Simulation summary

Formula; Space group; System; Method; Remark; Result
ScSe2; P4/nmm; -; PBEsol; -; volume 19.7 Å³ per atom
Rh2TaSi; I4/mmm; -; r2SCAN; -; "states at the Fermi level per eV per atom of its element (Rh 4d) 0.57; states at the Fermi level per eV per atom of its element (Ta 5d) 0.76; states at the Fermi level per eV per atom of its element (Si 3p) 0.27"
amorphous Ge35Sb31Se25S9; -; -; r2SCAN with HSE06's shift; "a learned potential made the glass; this method failed a lab check: Tauc gap, between like materials"; calculated Tauc gap 0.484 eV
Sr6Pd3Pt; P21/m; -; r2SCAN; -; "electrons per atom (filled shells, Pd 4d) 9.7; band centre from the Fermi level (filled shells, Pd 4d) -2.65 eV; electrons per atom (filled shells, Pt 5d) 9.6; band centre from the Fermi level (filled shells, Pt 5d) -2.63 eV"
HgAl2Po4; I-4; -; PBEsol+D3(BJ); doubtful: it includes the strain energy of another functional's geometry; formation energy -0.03 eV per atom
Rb2Cr2UTe6; C2/m; -; r2SCAN+rVV10; -; "energy above hull 31 meV/atom; cohesive energy 3.59 eV/atom; density 5.55 g/cm³; formation energy with spin-orbit coupling -0.843 eV/atom"
Ag3BiSe3; R-3; -; r2SCAN+rVV10 shifted to the HSE06 gap; -; "refractive index at long wavelengths 3.73; electronic permittivity 13.9; refractive index at 589 nm 5.26; birefringence at long wavelengths 0.130; birefringence at 589 nm 0.837; onset of direct absorption at 1 per μm 1.61 eV"
Ca4La; R-3m; -; r2SCAN; -; formation energy 0.02 eV per atom
PdCo8; I4/mmm; +2% biaxial strain in the (001) plane; MEAM (force field); -; volume 11.8 Å³ per atom
cassiterite (SnO2); -; Zn(Sn)–V(O) center; HSE06; -; "binding energy (positive if they attract) (Fermi level at mid-gap) 2.60 eV; binding energy (positive if they attract) (Fermi level at the conduction band's bottom) 1.79 eV; binding energy (positive if they attract) (between neutral defects) 5.26 eV"
CBrN; Pmmn; at 8 GPa; HSE06+BSE; -; "binding energy of the lowest direct exciton 1.247 eV; energy of the lowest bright exciton 4.946 eV; refractive index at 589 nm with excitons 2.083"
Ta2NiSi2; C2/m; -; r2SCAN; -; "reflectance (450 nm) 48 %; reflectance (550 nm) 49 %; reflectance (633 nm) 50 %; reflectance (650 nm) 51 %"